Calculated properties

When cubic Pd-Pt-Cu-In compound PdPtCuIn (F-43m) is calculated with DFT (r2SCAN), the ΔE_hull is 36 meV per atom, the energy of cohesion is 4.43 eV per atom, the total density of states (TDOS) at E_F is 0.38 per eV per atom, the bare Sommerfeld coefficient is 3.64 mJ/(mol K²), the crystallographic density D_x is 12.95 g/cm³ and the formation energy per atom including spin-orbit coupling is -0.396 eV per atom.
We ran DFT (r2SCAN) on cubic Hf-Nb-Mn-Co compound HfNbMnCo (F-43m) and found that its ΔE_hull is 124 meV per atom, its energy of cohesion is 5.30 eV per atom, its total density of states (TDOS) at E_F is 0.46 per eV per atom, its bare Sommerfeld coefficient is 4.36 mJ/(mol K²), its crystallographic density D_x is 10.69 g/cm³ and its formation energy per atom including spin-orbit coupling is -0.117 eV per atom.
We ran r2SCAN+rVV10 on rhombohedral Sr-Ni-Zn compound Sr2Ni2Zn (R-3m) and found that its ΔE_hull is 7 meV per atom, its energy of cohesion is 3.19 eV per atom, its total density of states (TDOS) at E_F is 0.73 per eV per atom, its bare Sommerfeld coefficient is 8.65 mJ/(mol K²) and its crystallographic density D_x is 4.45 g/cm³.
We ran PET-OMat, harmonic, at constant volume, on a structure that the potential relaxed and DFT didn't on tetragonal Mn-In-Al compound Mn3InAl5 (P4/nmm) (element: In) and found that its harmonic vibrational heat capacity at T = 298 K using a machine-learning force field (MLFF) is 201.6 J/(mol K).
When Hf4Rh3Cu (I4/mmm) is calculated with DFT (r2SCAN), the ΔE_hull is 62 meV per atom, the energy of cohesion is 6.40 eV per atom, the total density of states (TDOS) at E_F is 0.70 per eV per atom, the bare Sommerfeld coefficient is 13.28 mJ/(mol K²), the crystallographic density D_x is 13.15 g/cm³ and the formation energy per atom including spin-orbit coupling is -0.700 eV per atom.
We ran r2SCAN+rVV10 on In12.7Zn9.4W7.2Sn6.9O63.8 glass (remark: a learned potential made the glass) and found that its phonon entropy S_ph (T = 300 K) is 2.62 k_B per atom and its zero-point vibrational energy is 65.8 meV per atom.
We ran r2SCAN+rVV10 on CuNb4C2S4 (P3m1) and found that its ΔE_hull is 35 meV per atom, its energy of cohesion is 6.31 eV per atom, its total density of states (TDOS) at E_F is 0.28 per eV per atom, its bare Sommerfeld coefficient is 7.3 mJ/(mol K²) and its crystallographic density D_x is 5.81 g/cm³.
When hexagonal La-Co-In compound La3Co2In3 (P-62m) is calculated with DFT (r2SCAN), the ΔE_hull is 206 meV per atom, the energy of cohesion is 3.84 eV per atom, the total density of states (TDOS) at E_F is 0.49 per eV per atom, the bare Sommerfeld coefficient is 9.20 mJ/(mol K²) and the crystallographic density D_x is 7.07 g/cm³.